DFT results

At the DFT (r2SCAN) level, CaAgSn2 (space group P4/mmm, #123) shows a Ca 3d contribution to N(EF) in states per eV per Ca atom of 0.34, an Ag 4d contribution to N(EF) in states per eV per Ag atom of 0.068, a Sn 5s contribution to N(EF) in states per eV per Sn atom of 0.068 and a Sn 5p contribution to N(EF) in states per eV per Sn atom of 0.44.
According to DFT (r2SCAN), MgAuGa5 (space group P4/mmm, #123) has an Au 5d contribution to N(EF) in states per eV per Au atom of 0.12, a Ga 4s contribution to N(EF) in states per eV per Ga atom of 0.13 and a Ga 4p contribution to N(EF) in states per eV per Ga atom of 0.29.
According to DFT (r2SCAN), Ce3Nd4PmN8 (space group R-3m, #166) has a Ce 5d contribution to N(EF) in states per eV per Ce atom of 0.20, a Ce 4f contribution to N(EF) in states per eV per Ce atom of 1.82, a Nd 5d contribution to N(EF) in states per eV per Nd atom of 0.30, a Pm 5d contribution to N(EF) in states per eV per Pm atom of 0.18 and a N 2p contribution to N(EF) in states per eV per N atom of 0.043.
According to DFT (r2SCAN), Mg4Zn2Ga5 (space group P2/m) has a Zn 3d contribution to N(EF) in states per eV per Zn atom of 0.008, a Ga 4s contribution to N(EF) in states per eV per Ga atom of 0.096 and a Ga 4p contribution to N(EF) in states per eV per Ga atom of 0.39.
According to DFT (r2SCAN), Pd2ZrIn (space group Fm-3m) has a Pd 4d contribution to N(EF) in states per eV per Pd atom of 0.36, a Zr 4d contribution to N(EF) in states per eV per Zr atom of 1.19, an In 5s contribution to N(EF) in states per eV per In atom of 0.029 and an In 5p contribution to N(EF) in states per eV per In atom of 0.49.
At the DFT (r2SCAN) level, Co5GaAl4 (space group P4/mmm, #123) shows a Co 3d contribution to N(EF) in states per eV per Co atom of 0.27, a Ga 4s contribution to N(EF) in states per eV per Ga atom of 0.005, a Ga 4p contribution to N(EF) in states per eV per Ga atom of 0.082 and an Al 3p contribution to N(EF) in states per eV per Al atom of 0.082.
At the DFT (r2SCAN) level, Nb5Ni4As4 (space group I4/m, #87) shows a Nb 4d contribution to N(EF) in states per eV per Nb atom of 0.65, a Ni 3d contribution to N(EF) in states per eV per Ni atom of 0.56, an As 4s contribution to N(EF) in states per eV per As atom of 0.014 and an As 4p contribution to N(EF) in states per eV per As atom of 0.099.
According to DFT (r2SCAN), Zr5Co19P12 (space group P-62m, #189) has a Zr 4d contribution to N(EF) in states per eV per Zr atom of 0.60, a Co 3d contribution to N(EF) in states per eV per Co atom of 0.48 and a P 3p contribution to N(EF) in states per eV per P atom of 0.16.